We ran r2SCAN meta-GGA on Co₄MnS₈ [C2/m, no. 12] and found that its phonon entropy Sph(50 K) is 16 J/(mol K), its phonon entropy Sph(100 K) is 70 J/(mol K), its phonon entropy Sph(200 K) is 203 J/(mol K), its phonon entropy Sph(298 K) is 309 J/(mol K), its phonon entropy Sph(600 K) is 520 J/(mol K) and its phonon entropy Sph(1000 K) is 682 J/(mol K).